RhGa2 (Cmcm); r2SCAN meta-GGA; density of states at the Fermi level 0.31 per eV per atom
tetragonal La2Cu4Ga3Si (P-4m2, No. 115); r2SCAN meta-GGA; mean La Bader volume 21.6 Å³; mean Cu Bader volume 16.2 Å³; mean Ga Bader volume 17.8 Å³; mean Si Bader volume 18.7 Å³
pseudowollastonite-type BaGeO3, at 300 K; r2SCAN meta-GGA; 3rd-order/2nd-order force ratio in percent for thermal displacements with classical statistics 17; % of heat-carrying phonon scattering from 4ph processes 6; coherence contribution to lattice thermal conductivity in percent 11
trigonal Sr2YSe3 (P-3m1, No. 164); r2SCAN+rVV10; EFG Vzz (Sr) -0.96 ×10²¹ V/m²; EFG asymmetry parameter η at the Sr site 0.00; magnitude of the Sr quadrupole coupling constant 7.08 MHz; frequency of the uppermost Sr NQR line 1.18 MHz; EFG Vzz (Y) 0.48 ×10²¹ V/m²; EFG asymmetry parameter η at the Y site 0.00
monoclinic La4SbTe2S (P2/m, No. 10); r2SCAN+rVV10; La 5d PDOS per atom integrated over occupied states 2.1; La 4f PDOS per atom integrated over occupied states 0.2; barycentre of the filled part of the La 4f band referenced to the Fermi energy -2.11 eV; Sb 5s PDOS per atom integrated over occupied states 1.4; barycentre of the filled part of the Sb 5s band referenced to the Fermi energy -9.37 eV; Sb 5p PDOS per atom integrated over occupied states 3.6
rhombohedral PaTaC2 (R-3m, No. 166); r2SCAN meta-GGA; atomic volume 13 Å^3/atom
tetragonal NaCuC2 (P4/mmm, No. 123); MGGAC; average electron effective mass 0.36 mₑ
CaCu5-type LaNi5, (11-21) facet; r2SCAN meta-GGA; surface energy σ 1.8 J/m2
monoclinic Mn(VO)2(PO4)2 (P21/c, No. 14); HSE06 hybrid DFT; computed min. direct gap 3.17 eV
trigonal ScInN2 (P3m1, No. 156); HSE06 hybrid DFT; computed VBM–CBM gap 2.4 eV
MnWF6 (R-3); r2SCAN+U; magnitude of ms(Mn) with SOC 4.27 μB; magnitude of ms(W) with SOC 0.91 μB; total spin magnetization with SOC 3.06 μB per formula unit
C12H14Br2CuN2 (P21/c); r2SCAN+rVV10 shifted to the HSE06 gap; static index of refraction (electronic only) 1.79; ε∞ 3.19; real part of the complex refractive index at 589 nm 1.83; birefringence Δn at long wavelengths 0.180; refractive-index anisotropy at 589 nm 0.182; constringence 21
amorphous HZO (Hf:Zr = 54:46); r2SCAN meta-GGA (remark: a learned potential made the glass); low-frequency dielectric constant 20.284
orthorhombic Cs2WO4 (Pnma, No. 62), (1 0 1) facet, O-terminated, with O beneath, from the bulk band edges; HSE06 hybrid DFT; surface EA 1.4 eV
monoclinic LiHoO2 (P21/c, No. 14); r2SCAN shifted to the HSE06 gap (remark: 4f levels left out); lowest photon energy with direct absorption coefficient α_dir ≥ 1 μm⁻¹ 5.89 eV; computed absorption onset relative to the band gap 0.19 eV; lowest photon energy with direct absorption coefficient α_dir ≥ 10 μm⁻¹ 6.77 eV; direct-transition absorption coefficient α(589 nm) 0.00 per μm; ideal solar conversion efficiency of a 0.5 micron thick PV cell without phonon-assisted absorption 0.0 %
tetragonal La9Ga4 (I4/m, No. 87); r2SCAN meta-GGA; La 5d PDOS per atom integrated over occupied states 2.2; barycentre of the filled part of the La 5d band referenced to the Fermi energy -1.32 eV; La 4f PDOS per atom integrated over occupied states 0.1; barycentre of the filled part of the La 4f band referenced to the Fermi energy -0.86 eV; Ga 4s PDOS per atom integrated over occupied states 1.2; barycentre of the filled part of the Ga 4s band referenced to the Fermi energy -5.86 eV
cubic Mn2FeGa, (1 1 0) facet, 4.0 Å film; BEEF-vdW; net magnetization 2.1 Bohr magnetons per atom
monoclinic Y4AsTeSe2 (P2/m, No. 10); r2SCAN+rVV10; mean Y Bader volume 16.2 Å³; mean As Bader volume 33.6 Å³; mean Te Bader volume 38.4 Å³; mean Se Bader volume 32.4 Å³
cubic Sc2AuZn (Fm-3m, No. 225); r2SCAN meta-GGA; σ_abs/V for a small spherical nanoparticle in water at λ = 400–700 nm 19 μm²/μm³; σ_abs/V for a small spherical nanoparticle in water at λ = 700–1350 nm 12 μm²/μm³
Pm-3m NiAl(110) on Fm-3m NiO(100); r2SCAN+rVV10 (remark: this method failed a lab check: work of separation); work of separation per unit area 1.98 J/m2
orthorhombic Cr2RuSb6 (Pnnm, No. 58); r2SCAN+rVV10; atomic volume 22 Å^3/atom
rhombohedral Pb3MgS3Se (R3m, No. 160); r2SCAN meta-GGA (remark: without LO-TO splitting); highest-frequency Γ mode without LO–TO splitting 274 cm-1
SrCo2Zn3 (P6/mmm); r2SCAN meta-GGA; atomic volume 17 Å^3/atom
Ga2TeS4 (I4/m), N on S's site; r2SCAN+rVV10 with HSE06 band edges (remark: further charges may be stable); number of unpaired electrons in the 0 charge state 1; number of unpaired electrons in the -1 charge state 0.00